Calculated properties

* V2CoRh6 (Fmmm): r²SCAN log moment slope with log volume 3.75, hydrostatic bulk modulus 247 GPa
* tetragonal Mn₂TaAl (No. 123): r²SCAN log moment slope with log volume 1.42, hydrostatic bulk modulus 135 GPa